compound, space group, functional, remark, result
In4Al3N2As5, R3m, DFT-r2SCAN, -, volume of the conventional unit cell (hexagonal axes) 926.5 Å³; number of atoms in the cell 42
Zr2OsSi2, C2/m, DFT-r2SCAN, -, volume of the conventional unit cell (Z = 4) 341.0 Å³
YZr2Al2, P4/mbm, DFT-r2SCAN, -, volume of the conventional unit cell (10 atoms) 219.9 Å³
Ti2Co3NiSi3Ge, P1, DFT-PBEsol, -, volume of the conventional unit cell (10 atoms) 127.5 Å³
LaCo3B2, P6/mmm, DFT-r2SCAN, -, volume of the conventional unit cell (Z = 1) 67.67 Å³
alpha-MnSe, Fm-3m, MACE-MPA-0 (machine-learned potential), not the ground state, volume of the conventional unit cell (Z = 4) 160.7 Å³; volume per atom 20.08 Å³
BaAl2O4, R-3m, DFT-r2SCAN, -, volume of the conventional unit cell (hexagonal axes) 644.3 Å³; number of formula units Z 6; volume per atom 15.34 Å³
BiSb2As, Cm, r²SCAN+rVV10, -, volume of the conventional unit cell 241.9 Å³; number of formula units Z 2
Ca4IrCu, C2/c, DFT-PBEsol, -, volume of the conventional unit cell (24 atoms) 644.9 Å³
Na6P4O10·4H2O, P-1, DFT-r2SCAN, -, volume of the conventional unit cell (32 atoms) 358.4 Å³
KCu2GeSe4, I-42m, r²SCAN+rVV10, -, volume of the conventional unit cell (16 atoms) 367.5 Å³
Hg4SSe3, R3m, DFT-PBEsol, -, volume of the conventional unit cell (hexagonal axes) 670.6 Å³; number of formula units Z 3; volume per atom 27.94 Å³
Li2ThGeSe2S2, P2/m, DFT-PBEsol, -, volume of the conventional unit cell 172.2 Å³; number of atoms in the cell 8; volume per atom 21.52 Å³
CsSbTe2, R3m, DFT-PBEsol, -, volume of the conventional unit cell (hexagonal axes) 458.7 Å³; number of formula units Z 3; volume per atom 38.23 Å³
Pd2AgCd, I4/mmm, DFT-r2SCAN, -, volume of the conventional unit cell (Z = 2) 131.9 Å³; volume per atom 16.49 Å³
Nb2WSi3C6, P3m1, PET-OMat-S (machine-learned potential), -, volume of the conventional unit cell (12 atoms) 146.6 Å³; volume per atom 12.21 Å³